DFT results

In₃GaP₄ (Cmmm, No. 65) by DFT-PBEsol -> unit cell volume 310.2 Å³, number of formula units Z 2
Mo₄MnSi₃ (I4/mcm, No. 140) by DFT-PBE -> unit cell volume 443.8 Å³, number of atoms in the cell 32
hexagonal indium mononitride by DFT-r2SCAN -> unit cell volume 62.36 Å³, number of formula units Z 2
Hf₃TiN₄ (Cmmm, No. 65) by DFT (LDA) -> unit cell volume 170.8 Å³, number of formula units Z 2
NaCoAlH₅ (P4/nmm, No. 129) by DFT-r2SCAN -> unit cell volume 127.7 Å³, number of formula units Z 2, volume per atom 7.980 Å³
ZrTiSi₄ (Amm2, No. 38) by MACE-MPA-0 (machine-learned potential) -> unit cell volume 186.3 Å³, number of formula units Z 2
Ba₂Zn₂SiPb (P-6m2, No. 187) by optB86b-vdW -> unit cell volume (6 atoms) 177.2 Å³, volume per atom 29.54 Å³
CsPTeO6 (P312) by r2SCAN+rVV10 -> unit cell volume 138.7 Å³, number of formula units Z 1
Ba2GeTe2S2 (P21/m) by r2SCAN+rVV10 -> unit cell volume 445.6 Å³, number of atoms in the cell 14
Rb2YNpO6 (Fm-3m) by DFT-r2SCAN -> unit cell volume 635.6 Å³, number of formula units Z 4
MgOsO4 (Cmmm) by MS-B86bl -> unit cell volume (Z = 2) 134.1 Å³
ScIn₂B₂N₅ (R3m, No. 160) by DFT-r2SCAN -> unit cell volume (hexagonal axes) 344.1 Å³, number of atoms in the cell 30, volume per atom 11.47 Å³
ScAsS₃ (Pnma, No. 62) by r2SCAN+rVV10 -> unit cell volume (Z = 4) 444.0 Å³
K2MgH4 (I4/mmm) by WC -> unit cell volume (Z = 2) 212.3 Å³, volume per atom 15.17 Å³
C15 CaPt2 (Fd-3m) by DFT-PBE -> unit cell volume 458.9 Å³, number of formula units Z 8, volume per atom 19.12 Å³
TiTa₃Co₈ (P-4m2, No. 115) by DFT-PBEsol -> unit cell volume 144.8 Å³, number of atoms in the cell 12
CuPt-ordered Ga₂PAs by revPBE -> unit cell volume (hexagonal axes) 276.3 Å³, number of formula units Z 3
rhombohedral sodium azide by DFT-PBEsol -> unit cell volume (hexagonal axes, 12 atoms) 174.8 Å³, volume per atom 14.57 Å³
C5H5NO3S (P21/c) by rVV10 -> unit cell volume (Z = 4) 579.0 Å³, volume per atom 9.650 Å³
Rb₂HgSiSe₄ (I-42m, No. 121) by r2SCAN+SOC -> unit cell volume 474.9 Å³, number of formula units Z 2, volume per atom 29.68 Å³
Na₂Mg₂SbBi (P4mm, No. 99) by DFT-HSE06 -> unit cell volume 168.6 Å³, number of atoms in the cell 6
Th2SnO5 (P4/nmm) by DFT-HSE06 -> unit cell volume 249.1 Å³, number of atoms in the cell 16
Ca₃EuSn₈ (P-3m1, No. 164) by DFT-PBEsol -> unit cell volume 353.4 Å³, number of atoms in the cell 12, volume per atom 29.45 Å³
MgFeO₂ (R-3m, No. 166) by DFT-PBEsol -> unit cell volume (hexagonal axes) 114.2 Å³, number of formula units Z 3